{"compound": "Mn3Ir4Al", "space_group": "Pmmm", "method": "r2SCAN", "plasma frequency [eV]": 3.21, "root-mean-square Fermi velocity [×10⁵ m/s]": 3.33, "ρλ [×10⁻¹⁶ Ω m²]": 19.7, "smallest principal plasma frequency [eV]": 0.38, "maximum plasma frequency [eV]": 4.29, "electrical resistivity times electron mean free path (ρ·λ) for transport along the best axis [×10⁻¹⁶ Ω m²]": 10.9}
{"compound": "BaAg2In9", "space_group": "P6/mmm, #191", "method": "r2SCAN", "plasma frequency [eV]": 5.54, "root-mean-square Fermi velocity [×10⁵ m/s]": 8.27, "ρλ [×10⁻¹⁶ Ω m²]": 14.0, "smallest principal plasma frequency [eV]": 5.25, "maximum plasma frequency [eV]": 5.68, "electrical resistivity times electron mean free path (ρ·λ) for transport along the best axis [×10⁻¹⁶ Ω m²]": 13.6}
{"compound": "ThAu2Si2", "space_group": "I4/mmm, #139", "method": "r2SCAN", "plasma frequency [eV]": 4.25, "root-mean-square Fermi velocity [×10⁵ m/s]": 6.84, "ρλ [×10⁻¹⁶ Ω m²]": 19.4, "smallest principal plasma frequency [eV]": 3.55, "maximum plasma frequency [eV]": 4.56, "electrical resistivity times electron mean free path (ρ·λ) for transport along the best axis [×10⁻¹⁶ Ω m²]": 17.0}
{"compound": "MgCuAu6", "space_group": "P4/mmm", "method": "r2SCAN", "plasma frequency [eV]": 7.32, "root-mean-square Fermi velocity [×10⁵ m/s]": 10.7, "ρλ [×10⁻¹⁶ Ω m²]": 10.2, "smallest principal plasma frequency [eV]": 7.10, "maximum plasma frequency [eV]": 7.42, "electrical resistivity times electron mean free path (ρ·λ) for transport along the best axis [×10⁻¹⁶ Ω m²]": 10.0}